Compound & Symmetry & Case & Theory & Lowest ω_opt(Γ) (< 0 if imaginary) [cm-1] \\
\hline
AgIn₂PSe₂ & I-4m2 & +0.5% biaxial strain in the (001) plane & PET-MAD-S 1.6 (machine-learned potential) & 31.72 \\